First-principles data

compound	space group	case	functional	remark	result
rhombohedral As(0001)/MgCu2-type YPt2(111) interface	-	-	r2SCAN+rVV10	-	work of separation 1.70 J/m²; shortest distance across 2.37 Å; contact potential 0.45 eV
RuS2	Pnnm	at 300 K	r2SCAN meta-GGA	-	frequency below which heat is carried in 100 nm grains (50%) 143 cm-1; frequency below which heat is carried in 100 nm grains (90%) 299 cm-1
Fe4Pt5Cu	P4/mmm	-	r2SCAN meta-GGA	-	absorption of a small sphere in water (400 to 700 nm) 12 μm²/μm³; absorption of a small sphere in water (700 to 1350 nm) 5.2 μm²/μm³
MgNiPdIn	F-43m	-	r2SCAN meta-GGA	-	reflectance (450 nm) 44 %; reflectance (550 nm) 54 %; reflectance (633 nm) 50 %; reflectance (650 nm) 50 %
YZnPO	P4/nmm	-	r2SCAN meta-GGA	-	electron density of states mass 0.38 m_e; effective density of conduction states at 300 K 5.9e+18 per cm³; distance to the next conduction band 0.08 eV; hole mass 0.47 m_e; hole density of states mass 2.6 m_e; effective density of valence states at 300 K 1e+20 per cm³
Cr2Al	P-3m1	-	r2SCAN meta-GGA	-	mean Bader charge (Cr) -0.21 e; mean Bader charge (Al) 0.42 e
Cu3NbSe2S2	Cmm2	-	r2SCAN + SOC	-	undoped Seebeck coefficient (900 K) 86 μV/K
a-Zr16.67Si16.67O66.67	-	Ag interstitial (Ag_i)	HSE06 hybrid DFT	this method missed its lab check; a learned potential made the glass; often inside a band	standard deviation over sites of the vertical level above valence band (charge +1 to +2) 0.05 eV
Na4RuO4	I4/m	-	r2SCAN meta-GGA	the magnetic order is undecided	magnetic moment 0.00 μB per atom
Ta7BiP	C2/m	-	r2SCAN+rVV10	-	volume 18.6 Å³ per atom
Ga2Al2BP5	R3m	-	DFT (PBEsol)	-	lowest optical phonon at the zone centre (negative if imaginary) 57.60 cm⁻¹
Ca3PN	Pm-3m	-	r2SCAN meta-GGA	-	electron Frohlich coupling 1.28; electron polaron binding 53 meV; electron polaron mass 0.48 m_e; hole Frohlich coupling 1.26; hole polaron binding 52 meV; hole polaron mass 0.52 m_e
Cs2PbBr2F2	I4/mmm	-	r2SCAN shifted to the HSE06 gap + SOC	-	refractive index at 589 nm (across c) 1.80; refractive index at 589 nm (along c) 2.03
Zn2Ti3O8	P6_3mc	-	r2SCAN meta-GGA	-	volume 10.9 Å³ per atom
SrCa6O(PO4)4	R-3m	-	r2SCAN meta-GGA	-	quadrupole coupling size (Ca) 2.58 MHz; highest NQR line (Ca) 0.538 MHz
β-manganese(II) selenide	-	-	r2SCAN and HSE06	-	strongest infrared line 215 cm-1; strongest infrared line's intensity 332 km/mol; total infrared intensity 332 km/mol; highest polar longitudinal frequency 259 cm-1
TaW4H	Cmcm	-	r2SCAN+D4	-	formation energy 0.09 eV per atom
Na2CN2	C2/m	electrons	HSE06 + SOC	-	Seebeck coefficient at 900 K (doping 1e+18 per cm³) -591 μV/K; Seebeck coefficient at 900 K (doping 1e+19 per cm³) -394 μV/K; Seebeck coefficient at 900 K (doping 1e+20 per cm³) -204 μV/K; Seebeck coefficient at 900 K (doping 1e+21 per cm³) -64 μV/K
LiGa2AsS2	I-4m2	-	r2SCAN meta-GGA	-	formation energy -0.91 eV per atom
amorphous 82.9HfO2-13.5ZrO2-3.6Y2O3 (mol%)	-	-	r2SCAN+rVV10	a learned potential made the glass	density 8.628 g/cm³; Young's modulus 146.429 GPa; mean coordination of the cations 6.378; mean bond length 2.121 Å; formation energy -3.731 eV/atom
germanium monotelluride(001) surface	Pnma	-	r2SCAN+rVV10	-	surface energy 0.34 J/m²
Sc3ZrCo4	P4/mmm	-	r2SCAN meta-GGA	-	colour CIELAB (L*) 74; colour CIELAB (a*) 0.00; colour CIELAB (b*) -5; colour CIELAB (C*) 5
MgNa2SnTe4	I-4	-	DFT (PBEsol)	-	static dielectric constant 10.1
NaSnN	P6_3mc	119Sn Mössbauer parameters	r2SCAN+rVV10	-	isomer shift against CaSnO3 or SnO2 (Sn) 1.96 mm/s; quadrupole splitting (Sn) 1.80 mm/s; field gradient Vzz (Sn) -21.7 ×10²¹ V/m²; field gradient's asymmetry (Sn) 0.00
CeUSbN2	I4mm	-	r2SCAN meta-GGA	-	field gradient Vzz (Sb) -9.86 ×10²¹ V/m²; field gradient's asymmetry (Sb) 0.00; quadrupole coupling size (Sb) 130 MHz; highest NQR line (Sb) 38.9 MHz; field gradient Vzz (N) -0.73 ×10²¹ V/m²; field gradient's asymmetry (N) 0.06
cubic scandia	Ia-3	Al interstitial (Al_i)	DD-RSH-CAM	-	transition level above valence band (+3/+1) 5.52 eV; transition level below conduction band (+3/+1) 1.76 eV; transition level above valence band (+1/0) 5.63 eV; transition level below conduction band (+1/0) 1.66 eV; transition level above valence band (0/-1) 6.27 eV; transition level below conduction band (0/-1) 1.01 eV
Y3GaS6	Cmc21	S on Ga's site	r2SCAN with HSE06 band edges	-	zero phonon line (hole capture at charge -3) 1.74 eV; relaxation energy (hole capture at charge -3) 0.45 eV; mean phonon energy (hole capture at charge -3) 23 meV; lower bound on the Huang Rhys factor (hole capture at charge -3) 19.7; classical barrier to nonradiative capture (hole capture at charge -3) 0.92 eV; emission peak if radiative (hole capture at charge -3) 1.29 eV
RuIr3	Fmmm	-	DFT-LDA	-	density of states within about 0.4 eV of the Fermi level 0.924 states/eV per atom
Y2PtSn	P2_1/m	-	r2SCAN meta-GGA	-	shear modulus 39.3 GPa; Young's modulus 102 GPa; Poisson ratio 0.29; density 8.13 g/cm³; hydrostatic bulk modulus 79.6 GPa; universal anisotropy index 1.5
Sn5BiSe6(010) surface	C2/m	18.6 Å film	HSE12	-	work function 3.71 eV
Cu2ZrTeSeS	C2/m	-	r2SCAN meta-GGA	-	band centre from the valence band top (filled shells, Te 5p) -2.93 eV; electrons per atom (filled shells, Se 4p) 4.8; band centre from the valence band top (filled shells, Se 4p) -4.04 eV; electrons per atom (filled shells, S 3p) 4.7; band centre from the valence band top (filled shells, S 3p) -4.27 eV
GaAlAsBi	P3m1	-	DFT-LDA	-	lowest optical phonon at the zone centre (negative if imaginary) 39.44 cm⁻¹